DFT results

- LaAuAgGe2 [No. 119], nickel dopant on a gold site, 20% Ni-doped: GGA-PBEsol DOS near EF (about ±0.4 eV) 0.312 states/eV per atom
- Pt3SSe2Te3 [No. 8], neutral antisite selenium on the tellurium sublattice (site 1 of 3), supercell of 27 atoms: rVV10 DOS near EF (about ±0.4 eV) 0.334 states/eV per atom
- CoPtNi2 [No. 123]: WC DOS near EF (about ±0.4 eV) 1.356 states/eV per atom, spin polarisation in the vicinity of the Fermi level -58.93 %, largest local magnetic moment (spin contribution) 1.808 μB
- V7Pt [I4/mmm], W substituting for V (next to 4 Pt and 10 V), 1 in 28: r²SCAN DOS near EF (about ±0.4 eV) 0.830 states/eV per atom
- Co3RuAg6Cu6 [Pm], +1% uniaxial strain along [100], other dimensions held: HISS DOS near EF (about ±0.4 eV) 0.256 states/eV per atom, spin polarisation in the vicinity of the Fermi level -16.12 %, largest local magnetic moment (spin contribution) 2.169 μB
- HfVBi [No. 139]: r²SCAN DOS near EF (about ±0.4 eV) 0.559 states/eV per atom, spin polarisation in the vicinity of the Fermi level -45.40 %, largest local magnetic moment (spin contribution) 0.829 μB
- NbVZr2Ti4As4 [Amm2]: HSE06 DOS near EF (about ±0.4 eV) 0.416 states/eV per atom, spin polarisation in the vicinity of the Fermi level 8.23 %, largest local magnetic moment (spin contribution) 2.279 μB
- HfCoSi [No. 62], ε_biax = -2.4% in the (001) plane: r²SCAN DOS near EF (about ±0.4 eV) 0.643 states/eV per atom, total energy per atom referenced to zero strain 17.42 meV/atom, mean in-plane stress (negative in compression) -8.306 GPa
- Co3NiSi8 [No. 221]: MS-B86bl DOS near EF (about ±0.4 eV) 0.287 states/eV per atom
- Mg15Bi [No. 187], manganese dopant on a magnesium site (site 2 of 5), sublattice concentration 1/30: r²SCAN DOS near EF (about ±0.4 eV) 0.414 states/eV per atom, spin polarisation in the vicinity of the Fermi level -5.70 %, total magnetization of the cell 3.862 μB, largest local magnetic moment (spin contribution) 4.122 μB
- Al3Te2Se [No. 12]: HISS DOS near EF (about ±0.4 eV) 0.339 states/eV per atom
- Ta2V4C3N3 [No. 156], in the Ta2Nb4C3N3 lattice: r2SCAN+SOC DOS near EF (about ±0.4 eV) 0.594 states/eV per atom
- MgNi4P2 [No. 136], neutral vacant nickel site, supercell of 28 atoms: v2-sregTM DOS near EF (about ±0.4 eV) 0.558 states/eV per atom
- Mg4Ag4Zn7Ga [C2/m], close pair: HSE06 DOS near EF (about ±0.4 eV) 0.249 states/eV per atom
- ScAl2Si [No. 119]: LDA DOS near EF (about ±0.4 eV) 0.365 states/eV per atom
- Zr6BI12 [No. 148], neutral interstitial boron, supercell of 38 atoms: HISS DOS near EF (about ±0.4 eV) 0.203 states/eV per atom